First-principles data

Within r²SCAN, RbY2CuS4 (Cmcm) is found to have a C_V at 50 K of 56.0 J/(mol K), a C_V at 100 K of 120.8 J/(mol K), a C_V at 200 K of 171.2 J/(mol K), a C_V at 298 K of 185.6 J/(mol K), a C_V at 600 K of 196.0 J/(mol K) and a C_V at 1000 K of 198.4 J/(mol K). Within r²SCAN, Y3CoAl3 (C2/m) is found to have a convex hull distance ΔE_hull of 37 meV atom⁻¹, a cohesive energy of 4.38 eV atom⁻¹, a density of states at the Fermi level of 0.65 per eV per atom, an unenhanced Sommerfeld coefficient γ of 10.78 mJ/(mol K²) and a volumetric mass density of 4.34 g/cc. Within PBEsol+DMFT, a (110)-oriented TiTaFeCo surface (F-43m) (6.3 Å film) is found to have an electronic specific-heat coefficient γ of 11.972 mJ/(mol K²). Within PBEsol+DMFT, Nb2Ag (C2/m) is found to have an electronic specific-heat coefficient γ of 5.268 mJ/(mol K²). Within PBEsol+DMFT, Fe3PtAl4 (P4/mmm) is found to have an electronic specific-heat coefficient γ of 30.816 mJ/(mol K²). Within r²SCAN, Ag2GeAsSe4 (P1) is found to have a convex hull distance ΔE_hull of 82 meV atom⁻¹, a cohesive energy of 2.96 eV atom⁻¹, a density of states at the Fermi level of 0.50 per eV per atom, an unenhanced Sommerfeld coefficient γ of 9.44 mJ/(mol K²) and a volumetric mass density of 6.23 g/cc. LaAgAu2 (Pmmn) was studied in r²SCAN, where its convex hull distance ΔE_hull equals 31 meV atom⁻¹, its cohesive energy equals 4.04 eV atom⁻¹, its density of states at the Fermi level equals 0.42 per eV per atom, its unenhanced Sommerfeld coefficient γ equals 4.00 mJ/(mol K²), its volumetric mass density equals 11.7 g/cc and its formation energy E_f calculated with spin–orbit coupling (SOC) equals -0.627 eV atom⁻¹. Sr3FeRhO7 (I4mm) was studied in r²SCAN+U, where its convex hull distance ΔE_hull equals 21 meV atom⁻¹, its density of states at the Fermi level equals 0.21 per eV per atom, its unenhanced Sommerfeld coefficient γ equals 6.0 mJ/(mol K²) and its volumetric mass density equals 5.75 g/cc. AuSn with Ga on 5 of 10 Sn sites was studied in r²SCAN, where its relative formation volume equals 1.79 %, its enthalpy of formation equals -0.183 eV/atom and its energy above the convex hull of competing phases equals 0.022 eV/atom. FeCo4 (P-3m1) was studied in PBEsol+DMFT, where its electronic specific-heat coefficient γ equals 58.80 mJ/(mol K²). LuRu2B2 (I4/mmm) was studied in PBEsol+DMFT, where its electronic specific-heat coefficient γ equals 7.575 mJ/(mol K²). Within PBEsol+DMFT, Ru3AuAl4 (Pmmm) is found to have an electronic specific-heat coefficient γ of 4.000 mJ/(mol K²). Y12Fe2In3 (I4/mmm) was studied in r²SCAN, where its convex hull distance ΔE_hull equals 24 meV atom⁻¹, its cohesive energy equals 4.12 eV atom⁻¹, its density of states at the Fermi level equals 0.50 per eV per atom, its unenhanced Sommerfeld coefficient γ equals 19.9 mJ/(mol K²) and its volumetric mass density equals 5.27 g/cc. Within a learned potential, harmonic, at constant volume, without any electrons' part, on a structure that the potential relaxed and DFT didn't, YRu3B2 (P6/mmm) (element: Y) is found to have a harmonic vibrational heat capacity at T = 298 K using a machine-learning force field (MLFF) of 126.0 J/(mol K). Within r²SCAN, Ca4N4Se (Pnma) is found to have a convex hull distance ΔE_hull of 57 meV atom⁻¹, a cohesive energy of 4.40 eV atom⁻¹, a density of states at the Fermi level of 0.37 per eV per atom, an unenhanced Sommerfeld coefficient γ of 7.74 mJ/(mol K²) and a volumetric mass density of 3.15 g/cc. LiH2AsO4 (lithium dihydrogen arsenate) (Pna2_1) was studied in r²SCAN, where its C_V at 50 K equals 21.6 J/(mol K), its C_V at 100 K equals 47.2 J/(mol K), its C_V at 200 K equals 87.2 J/(mol K), its C_V at 298 K equals 113.6 J/(mol K), its C_V at 600 K equals 156.0 J/(mol K) and its C_V at 1000 K equals 176.0 J/(mol K). Within r²SCAN, Y2Ni3PtGa2 (P3m1) is found to have a convex hull distance ΔE_hull of 76 meV atom⁻¹, a cohesive energy of 4.89 eV atom⁻¹, a density of states at the Fermi level of 0.53 per eV per atom, an unenhanced Sommerfeld coefficient γ of 10.00 mJ/(mol K²), a volumetric mass density of 8.42 g/cc and a formation energy E_f calculated with spin–orbit coupling (SOC) of -0.686 eV atom⁻¹. Pd4AuIn (C2/m) was studied in PBEsol+DMFT, where its electronic specific-heat coefficient γ equals 4.680 mJ/(mol K²). Fe2PtAl (F-43m) was studied in r²SCAN, where its convex hull distance ΔE_hull equals 75 meV atom⁻¹, its cohesive energy equals 5.13 eV atom⁻¹, its density of states at the Fermi level equals 0.47 per eV per atom, its unenhanced Sommerfeld coefficient γ equals 4.40 mJ/(mol K²), its volumetric mass density equals 10.59 g/cc and its formation energy E_f calculated with spin–orbit coupling (SOC) equals -0.474 eV atom⁻¹. Experimentally, HoBe13 (Fm-3c) has a density of 3.51 g/cm³ (X-ray density). Within r²SCAN, HoBe13 (Fm-3c) is found to have a convex hull distance ΔE_hull of 0.0 meV atom⁻¹, a density of states at the Fermi level of 0.17 per eV per atom, an unenhanced Sommerfeld coefficient γ of 5.7 mJ/(mol K²) and a volumetric mass density of 3.57 g/cc. Within PBEsol+DMFT, RuPt (P-6m2) is found to have an electronic specific-heat coefficient γ of 8.206 mJ/(mol K²). Within r²SCAN, V2Fe3Al3 (Immm) is found to have a convex hull distance ΔE_hull of 64 meV atom⁻¹, a cohesive energy of 4.48 eV atom⁻¹, a density of states at the Fermi level of 0.50 per eV per atom, an unenhanced Sommerfeld coefficient γ of 9.36 mJ/(mol K²) and a volumetric mass density of 5.67 g/cc. Within r²SCAN, ErCo3P2 (Pmmn) is found to have a convex hull distance ΔE_hull of 1 meV atom⁻¹, a density of states at the Fermi level of 0.43 per eV per atom, an unenhanced Sommerfeld coefficient γ of 6.06 mJ/(mol K²), a volumetric mass density of 8.83 g/cc and a net magnetic moment excluding 4f moments of 1.1 μB per formula unit. MoMn5C3 (Cm) (double counting: fixed, bands: pbesol, kelvin: 600) was studied in PBEsol+DMFT at 600 K with a fixed double counting, where its smaller of the magnetic-ion shares of the valence and conduction band edge states in DMFT, taken as 0 when no gap exists or a wide band sets it equals 0.00 % and its electronic heat capacity coefficient by DMFT equals 82.8 mJ/(mol K²).